* Sn<sub>2</sub>HgSbAs in Imma: r²SCAN+rVV10 bulk modulus 49 GPa
* Ag<sub>2</sub>RuV in P4/nmm: r2SCAN meta-GGA mean Bader charge (V) 0.80 e, mean Bader charge (Ru) -0.75 e, mean Bader charge (Ag) -0.03 e
* Ir(001) on SrF2(110) (fluorite structure): r²SCAN+rVV10 with HSE06 band edges electron barrier 4.85 eV
* Ca2AuZn3Al4 in P-4m2: r2SCAN meta-GGA states at the Fermi level per eV per atom of its element (Ca 3d) 0.38, states at the Fermi level per eV per atom of its element (Au 5d) 0.10, states at the Fermi level per eV per atom of its element (Zn 3d) 0.011, states at the Fermi level per eV per atom of its element (Al 3p) 0.45
* H-lanthanum borate, Mg<sub>La</sub>: r²SCAN with HSE06 band edges (remark: further charges may be stable) zero phonon line (electron capture at charge 0) 4.99 eV, relaxation energy (electron capture at charge 0) 1.58 eV, mean phonon energy (electron capture at charge 0) 75 meV, classical barrier to nonradiative capture (electron capture at charge 0) 1.84 eV, emission peak if radiative (electron capture at charge 0) 3.41 eV, emission width at 300 K (electron capture at charge 0) 0.85 eV
* ZnRh<sub>2</sub>Ba<sub>2</sub> in C2/c: r2SCAN meta-GGA volume 25 Å³ per atom
* AlPt<sub>5</sub>Sb in P4/mmm: r2SCAN meta-GGA magnetic moment 0.0 μB per atom
* amorphous Cu<sub>46</sub>Zr<sub>54</sub> alloy: r2SCAN meta-GGA (remark: a learned potential made the glass) density 7.296 g/cm³, formation energy -0.038 eV/atom
* In<sub>2</sub>Sr<sub>3</sub>As<sub>4</sub> in C2/c: r²SCAN+rVV10 electron effective mass 0.20 electron masses
* C<sub>9</sub>H<sub>8</sub>Br<sub>2</sub>O<sub>3</sub> in P2<sub>1</sub>: r²SCAN+rVV10 shear modulus 7.2 GPa, Young's modulus 18.8 GPa, Poisson ratio 0.30, density 2.27 g/cm³, hydrostatic bulk modulus 15.8 GPa, universal anisotropy index 1.3
* Ga<sub>2</sub>CaCl<sub>8</sub> in C2/m: r²SCAN+rVV10 nearest neighbours (Ga–Cl) 2.13 Å, nearest neighbours (Ca–Cl) 2.72 Å
* WP4O12 in C2/c: HSE06 hybrid DFT computed band gap 2.1 eV
* ScY<sub>3</sub>Sr<sub>3</sub>S<sub>8</sub> in R-3m: r2SCAN meta-GGA interband ε2 (0.5 eV) 6.1, interband ε2 (0.75 eV) 2.2, interband ε2 (1 eV) 1.2, interband ε2 (1.25 eV) 0.77, interband ε2 (1.5 eV) 0.29, interband ε2 (2 eV) 0.48
* Pt<sub>3</sub>Mo in Pmmm, (110)-oriented surface, 9.0 Å thick film: HSEsol computed band gap 0.0 eV
* Ca3Ga2GeSi in Imm2: r2SCAN meta-GGA elastic constant (C44) 29.0 GPa, elastic constant (C55) 42.9 GPa, elastic constant (C66) 40.6 GPa
* LaSb<sub>3</sub>Te<sub>6</sub> in P2<sub>1</sub>/m, La<sub>i</sub>: r²SCAN+rVV10 with HSE06 band edges (remark: further charges may be stable) zero phonon line (electron capture at charge +2) 0.61 eV, relaxation energy (electron capture at charge +2) 0.27 eV, mean phonon energy (electron capture at charge +2) 11 meV, lower bound on the Huang Rhys factor (electron capture at charge +2) 25.4, classical barrier to nonradiative capture (electron capture at charge +2) 0.10 eV, emission peak if radiative (electron capture at charge +2) 0.34 eV
* Ba<sub>6</sub>As<sub>3</sub>N in R-3: r²SCAN+rVV10 electron mass (in the ab plane) 0.31 m_e, electron mass (along c) 0.34 m_e
* TiS2 in P63/mmc: r²SCAN+rVV10 electrons per atom (filled shells, Ti 3d) 2.6, electrons per atom (filled shells, S 3p) 4.5, band centre from the valence band top (filled shells, S 3p) -2.99 eV
* InMn<sub>4</sub>Ti<sub>5</sub> in P4/mmm: r2SCAN meta-GGA mean Bader basin volume (Ti) 10.9 Å³, mean Bader basin volume (Mn) 17.4 Å³, mean Bader basin volume (In) 23.2 Å³
* Ga<sub>2</sub>AgMgSr in Imm2: r2SCAN meta-GGA unscreened plasma energy of free electrons 5.10 eV, least unscreened plasma energy over polarisations 4.71 eV, lowest plasmon 11.57 eV, sunlight absorbed by an opaque piece 40 %, daylight through a 10 nm film 19 %, width of hyperbolic range 0.00 eV
* ZnSnSSe in R3m: DFT-LDA formation energy -0.4 eV per atom
* P63/mmc C(0001) on Pmmn Cu3Al(001): r²SCAN+rVV10 work of separation 0.47 J/m², shortest distance across 2.95 Å, contact potential -0.49 eV
* W<sub>2</sub>HgZn<sub>3</sub>O<sub>8</sub> in P1, uniaxially strained by +2.4% along [001]: HSE06 hybrid DFT computed band gap 2.1 eV
* AlCo<sub>2</sub>Pr<sub>2</sub> in Immm: r2SCAN meta-GGA (remark: 4f moments left out) magnetic moment 0.5 μB per atom